Computed values

Task: estimate the r2SCAN+rVV10 result for Pm-3m CuAu3(110) on Fd-3m ZnGa2O4(110), fit 2.
Answer: shortest distance across the interface 1.89 Å and interface dipole Δ -0.637 eV

Q: What does r2SCAN+rVV10 give for a film of Ta(100) (Im3̄m) on ScN(100) (Fm3̄m)?
A: The shortest distance across the interface is 2.08 Å and the interface dipole Δ is 1.14 eV.

Q: What does r2SCAN+rVV10 give for a film of Pd₅B₂(100) (C2/c) on GaP(110) (F4̄3m)?
A: The shortest distance across the interface is 2.33 Å and the interface dipole Δ is 0.0251 eV.

Task: estimate the r2SCAN+rVV10 result for a film of NbN(100) (Fm3̄m) on GaP(110) (F4̄3m).
Answer: shortest distance across the interface 2.58 Å and interface dipole Δ -1.85 eV

Q: What does r2SCAN+rVV10 give for a film of HfSiS(001) (P4/nmm) on Sb₂TeSe₂(0001) (R3m)?
A: The shortest distance across the interface is 3.65 Å.

Q: What does r2SCAN+rVV10 give for a film of Ru(0001) (P6₃/mmc) on MgO₂H₂(0001) (P3̄m1)?
A: The shortest distance across the interface is 2.56 Å and the interface dipole Δ is 1.28 eV.

Task: estimate the r2SCAN+rVV10 result for a film of Co(100) (Fm3̄m) on SnO₂(100) (P4₂/mnm).
Answer: shortest distance across the interface 1.94 Å and interface dipole Δ -1.59 eV

Task: estimate the r2SCAN+rVV10 result for a film of Nb₂Se(001) (C2/m) on InP(110) (F4̄3m).
Answer: shortest distance across the interface 2.62 Å and interface dipole Δ -1.01 eV

Q: What does r2SCAN+rVV10 give for a film of NiAl(110) (Pm3̄m) on GaAs(110) (F4̄3m)?
A: The shortest distance across the interface is 2.43 Å and the interface dipole Δ is 0.352 eV.

Task: estimate the r2SCAN+rVV10 result for a film of FePt(100) (P4/mmm) on Bi₂O₂Se(101) (I4/mmm).
Answer: shortest distance across the interface 1.94 Å

Q: What does r2SCAN+rVV10 give for P6/mmm ScB2(0001) on P63/mmc WS2(0001)?
A: The shortest distance across the interface is 2.59 Å and the interface dipole Δ is -0.43 eV.

Q: What does r2SCAN+rVV10 give for a film of NbSi₂(0001) (P6₂22) on BaSnO₃(100) (Pm3̄m)?
A: The shortest distance across the interface is 1.65 Å and the interface dipole Δ is 0.471 eV.

Task: estimate the r2SCAN+rVV10 result for a film of Y₃Al₅O₁₂(110) (Ia3̄d) on BaZrO₃(110) (Pm3̄m).
Answer: shortest distance across the interface 1.75 Å

Q: What does r2SCAN+rVV10 give for a film of BaTiO₃(100) (P4mm) on CaZn₂P₂(101̄1) (P3̄m1)?
A: The shortest distance across the interface is 2.16 Å.

Task: estimate the r2SCAN+rVV10 result for a film of VN(100) (Fm3̄m) on Ba₂CaWO₆(001) (I4/m).
Answer: shortest distance across the interface 2.01 Å and interface dipole Δ 0.64 eV

Q: What does r2SCAN+rVV10 give for a film of MoSi₂(001) (I4/mmm) on CaSO₄(010) (Cmcm), fit 4?
A: The shortest distance across the interface is 2.08 Å and the interface dipole Δ is 0.948 eV.

Q: What does r2SCAN+rVV10 give for C2/m TaAs2(20-1) on Pnma Sr2Sn(001)?
A: The shortest distance across the interface is 2.76 Å and the interface dipole Δ is 2.64 eV.

Task: estimate the r2SCAN+rVV10 result for a film of CuAl(112̄) (C2/m) on SrBiO₃(101̄) (P2₁/c).
Answer: shortest distance across the interface 1.71 Å and interface dipole Δ 0.48 eV

Task: estimate the r2SCAN+rVV10 result for a film of Ta₄AlC₃(0001) (P6₃/mmc) on Sr₃SiO₅(110) (P4/ncc).
Answer: shortest distance across the interface 1.75 Å and interface dipole Δ 2.16 eV

Task: estimate the r2SCAN+rVV10 result for a film of IrO₂(100) (P4₂/mnm) on ZrTe(101̄1) (P6̄m2).
Answer: shortest distance across the interface 1.96 Å

Q: What does r2SCAN+rVV10 give for P63/mmc Ti2AlC(0001) on Pnma GeS(100)?
A: The shortest distance across the interface is 2.34 Å and the interface dipole Δ is 0.98 eV.

Q: What does r2SCAN+rVV10 give for a film of YSi₂(001) (I4₁/amd) on GaN(100) (F4̄3m)?
A: The shortest distance across the interface is 1.80 Å and the interface dipole Δ is 1.80 eV.

Task: estimate the r2SCAN+rVV10 result for Fm-3m Yb(100) on P21/m HfS3(001).
Answer: shortest distance across the interface 2.67 Å and interface dipole Δ -1.97 eV

Task: estimate the r2SCAN+rVV10 result for Pbcn Mo2C(101) on R-3m GaGeTe(0001).
Answer: shortest distance across the interface 2.70 Å and interface dipole Δ -0.427 eV

Task: estimate the r2SCAN+rVV10 result for a film of NbN(101̄0) (P6̄m2) on B₆As(101̄1) (R3̄m).
Answer: shortest distance across the interface 1.48 Å and interface dipole Δ 0.686 eV

Task: estimate the r2SCAN+rVV10 result for a film of C(100) (Fd3̄m) on MnPS₃(001) (C2/m).
Answer: shortest distance across the interface 3.31 Å

Task: estimate the r2SCAN+rVV10 result for Fm-3m CaO(100) on P-43m Cu3TaS4(100).
Answer: shortest distance across the interface 1.84 Å

Task: estimate the r2SCAN+rVV10 result for a film of BaMoO₃(110) (Pm3̄m) on InGaP₂(100) (P4̄m2) [zincblende (110)].
Answer: shortest distance across the interface 1.96 Å and interface dipole Δ -1.24 eV

Q: What does r2SCAN+rVV10 give for a film of Ni₂Si(001) (Pnma) on BiTaO₄(010) (Pnna)?
A: The shortest distance across the interface is 1.63 Å and the interface dipole Δ is 1.75 eV.

Task: estimate the r2SCAN+rVV10 result for Fm-3m Ag(110) on Pnma BaCu2S2(101).
Answer: shortest distance across the interface 2.52 Å and interface dipole Δ -0.0139 eV

Q: What does r2SCAN+rVV10 give for a film of MgB₂(101̄1) (P6/mmm) on Zn₂SnO₄(100) (Imma) [spinel (110)]?
A: The shortest distance across the interface is 1.40 Å and the interface dipole Δ is -1.12 eV.

Task: estimate the r2SCAN+rVV10 result for a film of Co(111) (Fm3̄m) on CuBS₂(103) (I4̄2d).
Answer: shortest distance across the interface 2.17 Å and interface dipole Δ 0.56 eV